crystal & space group & case & theory & CBM depth below vacuum [eV] \\
\hline
Sn$_5$Zn$_2$Hg$_3$Cu$_{10}$S$_{20}$ & No. 5 & (001) surface, half a layer of Hg termination above S, Cu, S, Sn and S, from the bulk band edges & r2SCAN meta-GGA & 4.85 \\
SnB4O7 & Pmn21 & (010) surface, ending in Sn (out of SnB2) over 2 O, 2 B (out of SnB2) and O, from the bulk band edges & HSE06 hybrid DFT & 0.85 \\
magnesium nickel oxide (MgNi$_2$O$_3$) & No. 71 & (010) surface, MgNi$_2$O$_3$ termination above MgNi$_2$O$_3$, from the bulk band edges & r2SCAN+U & 1.53 \\
AlSrSiH & No. 156 & (11$\bar{2}$0) surface, AlSrSiH termination above AlSrSiH, from the bulk band edges & r2SCAN meta-GGA & 3.21 \\
natrochalcite-type Mo$_2$Co$_2$NaO$_{10}$H$_3$ & - & (110) surface, Na (out of NaCoH) termination above O, from the bulk band edges & r2SCAN+U & 2.39 \\
barium manganese oxide (Ba$_2$MnO$_3$) & No. 15 & (001) surface, O termination above Ba, from the bulk band edges & HSE06 hybrid DFT & 0.60 \\
bonshtedtite (sodium iron carbonate phosphate) & - & (010) surface, half a layer of Na termination above O, from the bulk band edges & r2SCAN+U & 0.17 \\
cesium nickel fluoride (Cs$_3$NiF$_7$) & No. 127 & (210) surface, 2 F termination above Cs, F, Cs, Ni (out of CsNiF), F and F, from the bulk band edges & r2SCAN+U & 4.78 \\
LaAlH6 & R-3m & (01-12) surface, ending in H over 2 H, from the bulk band edges & HSE06 hybrid DFT & 3.14 \\
barium strontium oxide (Ba$_2$SrO$_3$) & No. 164 & (10$\bar{1}$1) surface, half a layer of Ba termination above O and Ba, from the bulk band edges & HSE06 hybrid DFT & -0.18 \\
Ga$_{10}$Ba$_3$GeO$_{20}$ & No. 12 & (110) surface, O termination above BaGa$_2$O$_2$, from the bulk band edges & r2SCAN meta-GGA & 2.62 \\
Ra$_2$TeF$_2$ & No. 139 & (100) surface, d$_{slab}$ = 8.9 Å & DFT (PBEsol) & 1.89 \\